C15H9ClO (P2_1, monoclinic) by r²SCAN+rVV10 => bulk-to-shear modulus ratio 2.61, speed of sound (longitudinal) 3.58 km/s, shear sound velocity 1.81 km/s, mean sound speed 2.02 km/s, θ_Debye 279 K, theoretical minimum κL 0.86 W/(m K)
BaGeSi (P213) by r2SCAN => bulk-to-shear modulus ratio 1.55, speed of sound (longitudinal) 4.40 km/s, shear sound velocity 2.59 km/s, mean sound speed 2.87 km/s, θ_Debye 286 K, theoretical minimum κL 0.60 W/(m K)
C26H40O2 (P-1, triclinic) by r²SCAN+rVV10 => bulk-to-shear modulus ratio 2.38, speed of sound (longitudinal) 4.25 km/s, shear sound velocity 2.21 km/s, mean sound speed 2.47 km/s, θ_Debye 371 K, theoretical minimum κL 1.2 W/(m K)
MgAu7Al2 (I4/mmm, tetragonal) by r2SCAN (remark: metallic, and in good metals electrons carry most of the heat) => bulk-to-shear modulus ratio 4.33, speed of sound (longitudinal) 3.43 km/s, shear sound velocity 1.44 km/s, mean sound speed 1.63 km/s, θ_Debye 185 K, theoretical minimum κL 0.51 W/(m K)